Simulation summary

DFT (r2SCAN) gives K₂SiO₃ in Cmcm, No. 63 a magnetic moment per formula unit of 0.00 μB.